| Formula | Method | L* (CIELAB colour) | a* | Colour coordinate b* | CIELAB chroma |
|---|---|---|---|---|---|
| B2 HfRu | r2SCAN meta-GGA | 76 | 1 | 5 | 5 |